Computed values

Within r2SCAN, SrLaIn [P63/mmc] is found to have a main component V_zz of the EFG tensor at Sr of 1.43 ×10²¹ V/m², a η_Q(Sr) of 0.00, an abs(C_Q) for Sr of 10.6 MHz, a frequency of the uppermost Sr NQR line of 1.76 MHz, a main component V_zz of the EFG tensor at La of -3.85 ×10²¹ V/m² and a η_Q(La) of 0.00.
V4C3 [Cmmm] was studied in r2SCAN, where its stiffness coefficient c44 equals 149 GPa, its stiffness coefficient c55 equals 207 GPa and its stiffness coefficient c66 equals 139 GPa.
Y2ScAlN4 [R3m] was studied in PET-OMAD-S (machine-learned potential), where its wavenumber of the lowest-lying optical phonon at the Brillouin zone centre (negative if imaginary) equals 115.3 cm⁻¹.
Within HSE12, MgY2Ni4Si3 [P-4m2] (+0.5% equibiaxial strain in (110)) is found to have a density of states N(E) averaged over approximately E_F ± 0.2 eV of 0.323 states/eV per atom.
NaFe(SeO3)2 [Pnma] was studied in HSE06, where its calculated E_g (direct) equals 3.40 eV.
orthorhombic SiP (at T = 300 K) was studied in r2SCAN+rVV10, where its median mean free path of heat-carrying phonons equals 210 nm, its κ-weighted median phonon speed equals 3.6 km/s and its median τ_ph (heat carriers) equals 40 ps.
BaSO3 [Pm] was studied in r2SCAN, where its volume equals 16.7 Å^3/atom.
Na5AgSi2S7 [C2/c] was studied in r2SCAN, where its minimum Si–S interatomic distance equals 2.11 Å, its minimum Ag–S interatomic distance equals 2.58 Å and its minimum Na–S interatomic distance equals 2.77 Å.
ThIrSi3 [I4mm] was studied in r2SCAN, where its main component V_zz of the EFG tensor at Th equals 6.13 ×10²¹ V/m², its η_Q(Th) equals 0.00, its abs(C_Q) for Th equals 461 MHz and its frequency of the uppermost Th NQR line equals 138 MHz.
Within r2SCAN+rVV10, SbI5Cl6 [P-1] is found to have a calculated E_g (direct) of 1.24 eV and a calculated electronic band gap E_g with SOC included of 1.09 eV.
Within r2SCAN, LaMg2AuSn [I4mm] is found to have an interband ε_2 at 3 eV of 11 and an interband ε_2 at 5 eV of 7.6.
Pd3Te2Se2 [C2/m] was studied in r2SCAN, where its free-carrier plasma frequency equals 3.33 eV, its Fermi-surface rms average of v_F equals 4.61 ×10⁵ m/s, its figure of merit ρ_0λ equals 22.3 ×10⁻¹⁶ Ω m², its minimum plasma frequency equals 2.67 eV, its maximum Drude plasma frequency equals 3.82 eV and its ρλ along the most favorable axis equals 18.2 ×10⁻¹⁶ Ω m².
Within r2SCAN, HoSeF [Pnma] is found to have an electron DOS mass m_de of 4.4 m_e, an effective density of states for electrons at T = 300 K of 2.3e+20 cm^-3, an energy offset of the second conduction band from the first of 0.00 eV, an effective mass of a hole (m*_h) of 0.80 m_e, a valence-band density-of-states effective mass of 1.1 m_e and an effective density of states in the valence band at 300 K of 2.8e+19 cm^-3.
Within r2SCAN+U, K2WO4 [C2/m] is found to have a K_0 of 33 GPa.
N-type carriers in Zn4In2O7 [P63/mmc] was studied in r2SCAN + spin-orbit coupling, where its S at carrier concentration 1e+18 cm⁻³ and T = 600 K equals -376 μV/K and its S at carrier concentration 1e+19 cm⁻³ and T = 600 K equals -179 μV/K.
Within r2SCAN+rVV10, NaAuNpSe3 [Cmcm] is found to have an abs(m_spin) on Np (SOC) of 2.95 μB and a total spin magnetic moment with spin-orbit coupling of 2.88 μB per formula unit.
Within r2SCAN, BaCaBe4N4 [P4/nbm] is found to have a K_0 of 112 GPa.
Within HSE06, CsTl(BH4)2 [R-3m] is found to have a calculated band gap E_g of 5.63 eV.
SrZrAs2 [P63/mmc] was studied in PBEsol, where its density of states N(E) averaged over approximately E_F ± 0.4 eV equals 0.217 states/eV per atom.
CoTa2S5 [Cmcm] was studied in r2SCAN+rVV10, where its average Bader charge of Co equals 0.38 e, its average Bader charge of Ta equals 2.03 e and its average Bader charge of S equals -0.89 e.
Y8PdAg2 [C2/m] was studied in r2SCAN, where its minimum Y–Ag interatomic distance equals 2.87 Å and its minimum Y–Pd interatomic distance equals 2.95 Å.
Within r2SCAN + spin-orbit coupling, hole transport in CaLa2PdO6 [P21/c] is found to have a maximum S²σ/τ at 300 K of 11 ×10¹⁰ W/(m K² s), a maximum S²σ/τ at 600 K of 14 ×10¹⁰ W/(m K² s) and a maximum S²σ/τ at 900 K of 14 ×10¹⁰ W/(m K² s).
Within r2SCAN, ZrRuSb [F-43m] is found to have a minimum Ru–Sb interatomic distance of 2.73 Å and a minimum Zr–Ru interatomic distance of 2.73 Å.
A Sn-for-In substitution in amorphous indium-gallium-zinc-oxygen (14.3 at.% In, 14.3 at.% Ga, 14.3 at.% Zn and 57.1 at.% O) was studied in HSE06 (remark: this method missed its lab check; a learned potential made the glass), where its site-to-site standard deviation of the vertical transition level (-1 → 0) relative to the valence band maximum equals 0.21 eV.